Calculated properties

Nb1 Sc2 Si2 V1 [#115] was studied in DFT-PBEsol, where its unit cell volume (6 atoms) equals 102.5 Å³.

CdAuSn [P63/mmc] was studied in r2SCAN+rVV10, where its unit cell volume equals 129.9 Å³ and its number of formula units Z equals 2.

As16 Ga2 In12 Li1 Mg1 Mn1 [#5] was studied in r2SCAN+rVV10, where its unit cell volume (66 atoms) equals 1738 Å³ and its volume per atom equals 26.34 Å³.

Within DFT (LDA), Ge2 Ti1 Zr1 [#38] is found to have a unit cell volume of 133.1 Å³, a number of formula units Z of 2 and a volume per atom of 16.64 Å³.

barium diazenide [#15] was studied in PET-OMAD-S (machine-learned potential), where its unit cell volume (Z = 4) equals 216.0 Å³ and its volume per atom equals 18.00 Å³.

ordered In0.5Ga0.5Sb [#25] was studied in DFT-PBEsol, where its unit cell volume equals 99.79 Å³, its number of atoms in the cell equals 4 and its volume per atom equals 24.95 Å³.

V7Rh [Im-3m] was studied in r2SCAN+SOC, where its unit cell volume equals 210.9 Å³ and its number of atoms in the cell equals 16.

Hf2 Li1 N3 [#71] was studied in DFT-r2SCAN, where its unit cell volume equals 135.7 Å³ and its number of atoms in the cell equals 12.

Within r2SCAN+rVV10, Br2 Cd1 Cl2 Tl2 [#40] is found to have a unit cell volume of 872.8 Å³ and a number of formula units Z of 4.

Ba1 O6 Pb1 Zr2 [#38] was studied in DFT-PBE, where its unit cell volume (Z = 2) equals 302.1 Å³.

Within DFT-r2SCAN, Al2 Hf3 Pt3 [#193] is found to have a unit cell volume of 280.6 Å³, a number of atoms in the cell of 16 and a volume per atom of 17.54 Å³.

Within DFT-r2SCAN, rhombohedral bismuth iron oxide (remark: not the ground state) is found to have a unit cell volume (hexagonal axes) of 379.1 Å³ and a number of atoms in the cell of 30.

Within r2SCAN+D3(BJ)+SOC, Al2 Mo3 Nb3 [#25] is found to have a unit cell volume (8 atoms) of 127.7 Å³.

Within DFT-r2SCAN, Hf1 N4 Sr2 Zn2 [#166] is found to have a unit cell volume (hexagonal axes) of 371.0 Å³, a number of formula units Z of 3 and a volume per atom of 13.74 Å³.

Within HISS+SOC, Hg2 Pb1 Te4 Zn1 [#115] is found to have a unit cell volume (Z = 1) of 284.6 Å³ and a volume per atom of 35.57 Å³.

wurtzite ZnSe [P63mc] was studied in DFT (LDA), where its unit cell volume equals 89.00 Å³, its number of atoms in the cell equals 4 and its volume per atom equals 22.25 Å³.

Within DFT-r2SCAN, Ag1 Cu3 [#11] is found to have a unit cell volume (8 atoms) of 103.7 Å³.

Os2VGa [Fm-3m] was studied in DFT-PBE, where its unit cell volume (16 atoms) equals 222.2 Å³ and its volume per atom equals 13.89 Å³.

CaCdCu4O6 [Pmm2] was studied in SevenNet-0 (machine-learned potential), where its unit cell volume (12 atoms) equals 151.6 Å³.

YHfTaO6 [P312] was studied in DFT-PBE, where its unit cell volume (9 atoms) equals 121.0 Å³.

Within DFT-r2SCAN, In1 Sb2 Se4 Te2 Tl3 [#12] is found to have a unit cell volume of 723.8 Å³ and a number of formula units Z of 2.

S1 Se1 Sn1 [#127] was studied in DFT-r2SCAN, where its unit cell volume equals 290.9 Å³ and its number of formula units Z equals 4.

Within DFT-PBEsol, Al6 Mo1 Nb1 [#123] is found to have a unit cell volume of 121.9 Å³ and a number of atoms in the cell of 8.

CsCl-type ruthenium monosilicide [#221] was studied in DFT-r2SCAN, where its unit cell volume equals 24.72 Å³ and its number of formula units Z equals 1.